[r²SCAN] CoPd5 (R32): theoretical energy band gap = 0.00 eV
[HSE06] Al2Ge2O7 (C2/c): theoretical energy band gap = 5.62 eV
[HSE06] Cr3Fe3SiAs2 (P-62m): theoretical energy band gap = 0.00 eV
[r²SCAN] Ba7Ga(BO3)6 (R-3): theoretical energy band gap = 0.00 eV
[HSE06] Ti2BN (Cmcm), +0.75% shear strain between [100] and [010]: theoretical energy band gap = 0.00 eV
[ωB97X] H2Ca2O3 (P-3m1), +1.6% uniaxial strain along [11-20]: theoretical energy band gap = 10.30 eV
[r²SCAN] SrScMg2 (P4/mmm): theoretical energy band gap = 0.00 eV
[HSE06] RbCmS2 (P6_3/mmc): theoretical energy band gap = 3.12 eV